Simulation summary

ScPtH₃ in Cmcm, orthorhombic
functional: r²SCAN
maximum zone-center phonon frequency without the nonanalytic correction: 1483 cm⁻¹
lowest optic-mode frequency ω_opt,min: 80 cm⁻¹
frequency of H vibrating in phase with its periodic images: 1028 cm⁻¹